GGA-PBE gives chalcopyrite ZnGeP$_2$ a volume of the conventional unit cell of 328.0 Å³ and a number of formula units Z of 4.